## hexagonal Mg3AgAl3Ge2 (P-62m)
DFT-r2SCAN results
plasma frequency: 4.35 eV
Fermi-surface rms average of v_F: 7.09 ×10⁵ m/s
electrical resistivity times electron MFP: 19.1 ×10⁻¹⁶ Ω m²
lowest free-carrier plasma energy: 4.28 eV
max. plasma freq.: 4.39 eV
ρλ along the most favorable axis: 18.4 ×10⁻¹⁶ Ω m²

## cubic NiInGe (F-43m)
DFT-r2SCAN results
plasma frequency: 6.84 eV
Fermi-surface rms average of v_F: 9.58 ×10⁵ m/s
electrical resistivity times electron MFP: 10.5 ×10⁻¹⁶ Ω m²

## Ni2NbAl (Fm-3m)
DFT-r2SCAN results
plasma frequency: 3.89 eV
Fermi-surface rms average of v_F: 3.74 ×10⁵ m/s
electrical resistivity times electron MFP: 12.5 ×10⁻¹⁶ Ω m²

## orthorhombic TaNiB3 (Cmcm)
DFT-r2SCAN results
plasma frequency: 3.78 eV
Fermi-surface rms average of v_F: 3.40 ×10⁵ m/s
electrical resistivity times electron MFP: 15.2 ×10⁻¹⁶ Ω m²
lowest free-carrier plasma energy: 3.50 eV
max. plasma freq.: 3.99 eV
ρλ along the most favorable axis: 14.5 ×10⁻¹⁶ Ω m²